DFT results

crystal; space group; system; method; remark; result; measured
Ba2AuSb; Fm-3m, no. 225; electrons as charge carriers; r2SCAN + spin-orbit coupling; The undoped crystal's own electrons and holes change the coefficient by 10 μV/K or more up to 10¹⁹ per cm³ at 900 K, and the second set's often at heavier doping and lower temperature too. Those values hang on the gap, and on giving electrons and holes the same relaxation time. r2SCAN usually makes a gap too narrow. HSE06 gives these bands a gap of 0.90 eV; "Seebeck coefficient at 300 K and a carrier concentration of 1e+18 cm⁻³ -489 uV/K; Seebeck coefficient at 300 K and a carrier concentration of 1e+19 cm⁻³ -294 uV/K; Seebeck coefficient at 300 K and a carrier concentration of 1e+20 cm⁻³ -124 uV/K; Seebeck coefficient at 300 K and a carrier concentration of 1e+21 cm⁻³ -40 uV/K"; -
HfPt5Au2; I4/mmm; -; DFT-r2SCAN; -; "first-neighbor distance r(Hf–Pt) 2.79 angstrom; dNN(Pt–Pt) 2.79 angstrom; first-neighbor distance r(Pt–Au) 2.84 angstrom"; -
C5H11F3N2; P-1; -; r2SCAN+rVV10; -; "mean C Bader volume 9.4 Å3; mean H Bader volume 4.6 Å3; mean N Bader volume 10.8 Å3; mean F Bader volume 17.3 Å3"; -
strontium monoxide; P63/mmc, no. 194; -; DFT-r2SCAN; -; "ratio of bulk modulus to shear modulus 1.76; longitudinal acoustic velocity 5.68 km/s; shear sound velocity 3.23 km/s; mean sound speed 3.59 km/s; Debye temperature θD 415 K; minimum lattice contribution to the thermal conductivity 1.0 W m⁻¹ K⁻¹"; "SrO (Fm-3m): longitudinal speed of sound = 5.761 km/s (240 K, Hill average of single-crystal elastic constants); SrO (rock salt, Fm-3m): transverse speed of sound = 3.435 km/s (single crystal, 298 K, Hill average from single-crystal constants, ultrasonic pulse), Debye temperature = 437.8 K (298 K, from elastic constants, Hill average of single-crystal elastic constants, ultrasonic pulse)"
TiAg2; P4/nmm, no. 129; -; DFT-r2SCAN; -; "CIE 1976 lightness 87; a* -2; CIE 1976 b* coordinate 1; C* (CIELAB color) 3"; -
YIrCuSi2; I-4m2, no. 119; -; DFT-r2SCAN; -; heat of formation -0.83 eV per atom; -
BaCaPb4; Pnma, no. 62; -; HISS+SOC; -; average DOS within approximately ±0.4 eV of the Fermi level 0.398 states/eV per atom; -
Zn2PaI8; C2/m, no. 12; -; r2SCAN+rVV10; -; "energy above hull (E_hull) 56 meV atom⁻¹; cohesive energy of the solid 2.81 eV per atom; density 4.31 g/cm3; SOC-corrected formation energy -0.807 eV per atom"; -
layered lithium trititanate; -; -; DFT-HSE06; -; "calculated direct band gap 4.85 eV; calculated Eg (with SOC) 4.80 eV"; -
Hf3AlN(010) (Cmcm)/YSi(111) (Cmcm) stack; -; -; r2SCAN+rVV10; -; "W_sep 3.09 J/m2; smallest cross-interface atomic separation 2.62 angstrom; contact potential difference Φ(Hf3AlN) − Φ(YSi) 0.457 eV"; -
PbAlF5; I4/m; -; r2SCAN shifted to the HSE06 gap + spin-orbit coupling; -; "refractive index n (λ → ∞) 1.63; optical permittivity ε_opt 2.65; RI at 589 nm 1.65; long-wavelength refractive-index anisotropy 0.013; birefringence (λ = 589 nm) 0.013; Abbe value 46"; -
Y3Au3Sb4; I-43d, no. 220; temperature: 300; r2SCAN+rVV10; -; κL along c at 300 K (r2SCAN-BTE) 1.57 W m⁻¹ K⁻¹; -
KNaCuP; P21/m; -; DFT-r2SCAN; -; "me*[010] 0.13 m₀; electron effective mass perpendicular to the ab plane 0.78 m₀; electron effective mass along a 0.95 m₀"; -
PbNiCr2O8; P-3m1, no. 164; -; DFT-HSE06; -; calculated bandgap 3.53 eV; -
LaBiO3; R-3, no. 148; hole-type charge carriers; HSE06 + spin-orbit coupling; -; "Seebeck coefficient at 600 K and a carrier concentration of 1e+18 cm⁻³ 762 uV/K; Seebeck coefficient at 600 K and a carrier concentration of 1e+19 cm⁻³ 563 uV/K; Seebeck coefficient at 600 K and a carrier concentration of 1e+20 cm⁻³ 366 uV/K; Seebeck coefficient at 600 K and a carrier concentration of 1e+21 cm⁻³ 176 uV/K"; -
IrPdAl2; P4/mmm, no. 123; -; DFT-r2SCAN; -; "Ir 5d PDOS per atom integrated over occupied states 8.2; normalized first moment of the occupied Ir 5d projected density of states about EF -3.70 eV; Pd 4d PDOS per atom integrated over occupied states 9.4; normalized first moment of the occupied Pd 4d projected density of states about EF -4.46 eV; Al 3p PDOS per atom integrated over occupied states 2.1; normalized first moment of the occupied Al 3p projected density of states about EF -5.06 eV"; -